DFT results

DFT-r2SCAN predicts that SnPb3S2Se2 [#8] has a mean distance from Pb to its 6 nearest neighbours of 3.041 Å and a mean distance from Sn to its 6 nearest neighbours of 2.995 Å.